white tin (Sn) was studied in GFN1-xTB (tight binding), where its volume of the unit cell equals 88.91 Å³, its number of atoms in the cell equals 4 and its volume per atom equals 22.23 Å³.
Within DFT (PBE), tetragonal Hf1 O8 Ti2 Zr1 (I-4) is found to have a volume of the conventional unit cell of 262.4 Å³, a number of formula units Z of 2 and a volume per atom of 10.93 Å³.